Calculated properties

formula; space group; method; result
Ba7In2Se6F8; C2/m; r²SCAN; cell volume V (Z = 2) 1116 Å³
SnHfSi2O8; Imm2; PBEsol; "unit cell volume 243.9 Å³; number of formula units Z 2"
PTaO4; Cm; r2SCAN+D3(BJ)-ATM; "volume of the unit cell 160.7 Å³; number of atoms in the cell 12"
theta-copper dialuminide; I4/mcm; PBE; "volume of the conventional unit cell 178.9 Å³; number of atoms in the cell 12"